Na2NiS2 (Cmc21) | r²SCAN+rVV10 | unit cell volume 365.8 Å³ | number of atoms in the cell 20 | volume per atom 18.29 Å³